Simulation summary

B-type pentoxide-structured Nb2O5(100)–Zn(0001) interface by r2SCAN+rVV10 with HSE06 band edges -> electron barrier 0.35 eV
La8SnBi4Te3 (space group R-3m), In_Bi (site 1 of 2), 1 in 8 by HSE06 hybrid DFT -> density of states within about 0.4 eV of the Fermi level 0.281 states/eV per atom
BaCa2Bi2 (space group P-3m1) by r2SCAN+SOC (remark: The undoped crystal's own electrons and holes change the coefficient by 10 μV/K or more up to 10¹⁸ per cm³ at 900 K, and the second set's often at heavier doping and lower temperature too. Those values hang on the gap, and on giving electrons and holes the same relaxation time. r2SCAN usually makes a gap too narrow. HSE06 gives these bands a gap of 1.18 eV) -> undoped conductivity over relaxation time (a, 600 K) 0.00029 ×10¹⁸ per Ω m s, undoped conductivity over relaxation time (a, 900 K) 0.019 ×10¹⁸ per Ω m s, undoped conductivity over relaxation time (c, 600 K) 0.00022 ×10¹⁸ per Ω m s, undoped conductivity over relaxation time (c, 900 K) 0.012 ×10¹⁸ per Ω m s
VCu3Zn2 (space group P4/mmm) by r2SCAN meta-GGA -> states at the Fermi level per eV per atom of its element (V 3d) 1.18, states at the Fermi level per eV per atom of its element (Cu 3d) 0.12, states at the Fermi level per eV per atom of its element (Zn 3d) 0.007
CaAg2Se2 (space group P-3m1) by MACE-MPA-0 (machine-learned potential) -> lowest optical phonon at the zone centre (negative if imaginary) 58.61 cm⁻¹
Mg2Sb (space group C2/m) by r2SCAN meta-GGA -> resistivity times mean free path along worst axis 31.7 ×10⁻¹⁶ Ω m²
CaY3Zn4 (space group P4/mmm) by r2SCAN meta-GGA -> electrons per atom (filled shells, Y 4d) 2.6, band centre from the Fermi level (filled shells, Y 4d) -1.72 eV, electrons per atom (filled shells, Zn 3d) 10, band centre from the Fermi level (filled shells, Zn 3d) -7.21 eV
Mg3Ag2Zn2Ga4 (space group P-3m1) by r2SCAN meta-GGA -> volume 18.4 Å³/atom
ordered Cd0.5Hg0.5Se0.5Te0.5 (space group R3m), V_Cd^×, 28-atom cell by r2SCAN meta-GGA -> theoretical gap between filled and empty levels 0.000 eV
Mg6Au10Zn (space group P-31m) by r2SCAN meta-GGA -> electrons per atom (filled shells, Au 5d) 9.8, band centre from the Fermi level (filled shells, Au 5d) -4.84 eV, electrons per atom (filled shells, Zn 3d) 10, band centre from the Fermi level (filled shells, Zn 3d) -7.48 eV
ordered Cu2Br0.5Cl2.5 (space group Pmmn) by r2SCAN+U -> other spins edge below the valence band top 0.19 eV, other spins edge above the conduction band bottom 3.15 eV
Rb2TlAsF6 (space group R3) by r2SCAN meta-GGA -> mean electron effective mass 0.89 m_e